DFT results

1. Ba₂AuS (Pmmn): r²SCAN+rVV10 absorption of a small sphere in water (400 to 700 nm) 4.7 μm²/μm³, absorption of a small sphere in water (700 to 1350 nm) 25 μm²/μm³
2. ZrIr (Cmcm): r²SCAN absorption of a small sphere in water (400 to 700 nm) 12 μm²/μm³, absorption of a small sphere in water (700 to 1350 nm) 4.0 μm²/μm³
3. Ca₅LaS₆ (C2/m): r²SCAN absorption of a small sphere in water (400 to 700 nm) 1.1 μm²/μm³, absorption of a small sphere in water (700 to 1350 nm) 19 μm²/μm³
4. SrRh₂Al₅ (Immm): r²SCAN absorption of a small sphere in water (400 to 700 nm) 25 μm²/μm³, absorption of a small sphere in water (700 to 1350 nm) 4.6 μm²/μm³
5. TaNbAu₂ (Pmma): r²SCAN absorption of a small sphere in water (400 to 700 nm) 14 μm²/μm³, absorption of a small sphere in water (700 to 1350 nm) 4.9 μm²/μm³
6. Pd₆TeSe (Amm2): r²SCAN absorption of a small sphere in water (400 to 700 nm) 18 μm²/μm³, absorption of a small sphere in water (700 to 1350 nm) 5.7 μm²/μm³
7. Pt2Cu2Ge (R-3m): r²SCAN absorption of a small sphere in water (400 to 700 nm) 21 μm²/μm³, absorption of a small sphere in water (700 to 1350 nm) 4.6 μm²/μm³
8. Sr₃Rh₂Ga₉ (Immm): r²SCAN absorption of a small sphere in water (400 to 700 nm) 17 μm²/μm³, absorption of a small sphere in water (700 to 1350 nm) 5.2 μm²/μm³
9. V₂B (Fddd): r²SCAN absorption of a small sphere in water (400 to 700 nm) 11 μm²/μm³, absorption of a small sphere in water (700 to 1350 nm) 3.8 μm²/μm³
10. MgTiRh (P4/nmm): r²SCAN absorption of a small sphere in water (400 to 700 nm) 14 μm²/μm³, absorption of a small sphere in water (700 to 1350 nm) 3.8 μm²/μm³
11. La₂CoPd₃Ge₄ (P4mm): r²SCAN absorption of a small sphere in water (400 to 700 nm) 20 μm²/μm³, absorption of a small sphere in water (700 to 1350 nm) 7.7 μm²/μm³
12. Mg₂RuGa₃ (Cmcm): r²SCAN absorption of a small sphere in water (400 to 700 nm) 11 μm²/μm³, absorption of a small sphere in water (700 to 1350 nm) 6.1 μm²/μm³